DFT results

Calculations on AgScSe2 [No. 166] with r²SCAN+rVV10 yield a total spin moment of 0.00 μB per formula unit.

Calculations on SrLa4Ni6In11 [No. 65] with r²SCAN yield a total spin moment of 0.00 μB per formula unit.